DFT results

* CuBe2CoO4 [P63/mmc]: r2SCAN+U lattice thermal conductivity along the a axis at 300 K from the Boltzmann transport equation with r2SCAN+U 150.37 W/mK, lattice thermal conductivity along the b axis at 300 K (BTE, r2SCAN+U) 150.37 W/mK, κph ∥ c (300 K, BTE, r2SCAN with Hubbard U) 55.94 W/mK, largest principal value of the r2SCAN+U BTE lattice thermal conductivity tensor at 300 K 150.37 W/mK, phonon mean free path at 50% cumulative lattice thermal conductivity at 300 K (BTE, r2SCAN+U) 79.4 nm, r2SCAN+U BTE mean phonon thermal conductivity at 300 K neglecting phonon-isotope scattering 122.98 W/mK